DFT results

Ca5Ge3O11 (P-1), Ca(Ge), site 2i at 0.45 0.43 0.27
functional: r²SCAN with HSE06 band edges
remark: further charges may be stable
emission width at 300 K (electron capture at charge -1): 0.70 eV

MgCdTe2 (Pmc2_1), Co(Mg)
functional: r²SCAN+rVV10 with HSE06 band edges
emission width at 300 K (hole capture at charge -1): 0.24 eV

Al2GeO4F2 (Pnma), F on O's site, site 4c at 0.03 0.25 0.28
functional: r²SCAN with HSE06 band edges
emission width at 300 K (hole capture at charge 0): 0.96 eV

Li2CaGeO4 (I-42m), Va(O)
functional: r²SCAN with HSE06 band edges
remark: further charges may be stable
emission width at 300 K (electron capture at charge +1): 0.73 eV

CaAu2O4 (I4_1/a), Cl(O)
functional: r²SCAN with HSE06 band edges
emission width at 300 K (hole capture at charge 0): 0.49 eV

InGaS3 (Cmc2_1), Ga(i)
functional: r²SCAN+rVV10 with HSE06 band edges
remark: further charges may be stable
emission width at 300 K (electron capture at charge +2): 0.33 eV

alpha-GaTe, F(Te), site 4i at 0.04 0 0.33
functional: r²SCAN+rVV10 with HSE06 band edges
emission width at 300 K (electron capture at charge +1): 0.37 eV

Ga3Al2P3S3 (Pmm2), P(S), site 2h at 0.5 0.34 0.73
functional: r²SCAN with HSE06 band edges
remark: further charges may be stable
emission width at 300 K (electron capture at charge 0): 0.36 eV

pseudowollastonite-type BaGeO3, Al(Ge), site 4e at 0 0.83 0.25
functional: r²SCAN with HSE06 band edges
emission width at 300 K (electron capture at charge 0): 0.58 eV

Ba2CaUO6 (C2/m), vanadium-for-U substitution
functional: r²SCAN with HSE06 band edges
emission width at 300 K (electron capture at charge 0): 0.62 eV

BaNb2O6 (Pbam), Mo(Nb)
functional: r²SCAN with HSE06 band edges
emission width at 300 K (hole capture at charge 0): 0.65 eV

BaP3 (C2/m), S(P), site 8j at 0.08 0.27 0.71
functional: r²SCAN+rVV10 with HSE06 band edges
remark: further charges may be stable
emission width at 300 K (hole capture at charge -1): 0.29 eV

La3AlO6 (Cmc2_1), Fe(Al)
functional: r²SCAN with HSE06 band edges
remark: further charges may be stable; Its formation energy is below zero at every Fermi level, so either the crystal takes up this defect in bulk, or a competing phase that would limit it isn't listed
emission width at 300 K (hole capture at charge -1): 0.69 eV

Ca2B6O11 (P21/c), Ca vacancy, site 4e at 0.03 0.01 0.28
functional: r²SCAN with HSE06 band edges
emission width at 300 K (electron capture at charge -1): 1.00 eV

Ba2InO3F (P4/nmm), In on Ba's site, site 2c at 0.25 0.25 0.38
functional: r²SCAN with HSE06 band edges
remark: further charges may be stable
emission width at 300 K (hole capture at charge -1): 0.65 eV

BiInS3 (Pnma), N on S's site, site 4c at 0.31 0.25 0.71
functional: r²SCAN+rVV10 with HSE06 band edges
emission width at 300 K (electron capture at charge 0): 0.43 eV

K3AlP2 (P-1), Al(P), site 2i at 0.5 0.83 0.32
functional: r²SCAN+rVV10 with HSE06 band edges
emission width at 300 K (hole capture at charge -1): 0.31 eV

wolframite-type ScNbO4, Sc(i)
functional: r²SCAN with HSE06 band edges
emission width at 300 K (hole capture at charge +2): 0.47 eV

Ba2MgB6O12 (R-3), Si(B)
functional: r²SCAN with HSE06 band edges
emission width at 300 K (hole capture at charge -1): 0.95 eV

rhombohedral YOF (R-3m), Y(i)
functional: hybrid DFT (HSE06)
emission width at 300 K (hole capture at charge +2): 0.61 eV

MgGeN2 (Cm), Ge on N's site, site 2a at 0.2 0 0.09
functional: r²SCAN with HSE06 band edges
remark: further charges may be stable
emission width at 300 K (hole capture at charge -1): 0.45 eV

BaThBr6 (Pmma), Br(i)
functional: r²SCAN+rVV10 with HSE06 band edges
emission width at 300 K (electron capture at charge 0): 0.54 eV

αII-VO(PO4), W(V)
functional: r²SCAN+rVV10 with HSE06 band edges
remark: further charges may be stable
emission width at 300 K (hole capture at charge 0): 0.65 eV

BaLa2ZnO5 (I4/mcm), Zr(La)
functional: r²SCAN with HSE06 band edges
remark: further charges may be stable
emission width at 300 K (hole capture at charge 0): 0.59 eV

wurtzite-derived Mg2SbN3 (Cmc2_1), Mg(Sb)
functional: r²SCAN with HSE06 band edges
remark: further charges may be stable
emission width at 300 K (hole capture at charge 0): 0.60 eV

brannerite-type ZnV2O6, Mo(V)
functional: hybrid DFT (HSE06)
remark: further charges may be stable
emission width at 300 K (hole capture at charge 0): 0.68 eV

HfP2S6 (Fdd2), As(S), site 16b at 0.01 0.23 0.17
functional: r²SCAN+rVV10 with HSE06 band edges
emission width at 300 K (hole capture at charge -1): 0.41 eV

KAuSe (Cmcm), Au on K's site
functional: r²SCAN+rVV10 with HSE06 band edges
emission width at 300 K (hole capture at charge -2): 0.41 eV

sinoite (Si2ON2), B(Si)
functional: hybrid DFT (HSE06)
remark: further charges may be stable
emission width at 300 K (electron capture at charge 0): 0.78 eV

CuAlGeS4 (I-4), Ge(Al)
functional: r²SCAN with HSE06 band edges
emission width at 300 K (hole capture at charge 0): 0.42 eV

BaTi5O11 (P21/c), C on O's site, site 4e at 0.21 0.57 0.67
functional: r²SCAN with HSE06 band edges
remark: further charges may be stable
emission width at 300 K (hole capture at charge -2): 0.60 eV

layered perovskite La2Ti2O7 (P2_1), Ti(i)
functional: DD-RSH-CAM
emission width at 300 K (hole capture at charge +3): 0.81 eV